Within r²SCAN, NaGaS₂ (sodium gallium sulfide) in I4̄2d is found to have a volume of the conventional unit cell (16 atoms) of 364.0 Å³ and a volume per atom of 22.75 Å³.
Within PET-MAD-S 1.6 (machine-learned potential), the Ti-Ga compound Ti₄Ga₃ in P6/mmm is found to have a conventional cell volume (7 atoms) of 108.6 Å³.
the Ta-Pd-Au compound Ta₂Pd₄Au₃ in C2/m was studied in r²SCAN, where its unit cell volume (Z = 2) equals 287.6 Å³.
Within PET-MAD-S 1.6 (machine-learned potential), Ag2Zn3 in R-3m is found to have a volume of the unit cell (hexagonal axes) of 228.9 Å³ and a number of formula units Z of 3.
Cs2PtTe2 in Immm was studied in r2SCAN+rVV10, where its volume of the unit cell (Z = 2) equals 374.6 Å³.
Within GGA-PBEsol, Ba₆ZrSe₅O₃ in Fmm2 is found to have a conventional cell volume of 1756 Å³ and a number of formula units Z of 4.
half-Heusler lithium zinc arsenide in F4̄3m was studied in SCAN+rVV10, where its volume of the unit cell (12 atoms) equals 202.4 Å³ and its volume per atom equals 16.87 Å³.
Within PET-MAD-S 1.6+D3(BJ) (machine-learned potential), WMoS2Se2 in Cm is found to have a volume of the conventional unit cell of 231.3 Å³, a number of atoms in the cell of 12 and a volume per atom of 19.27 Å³.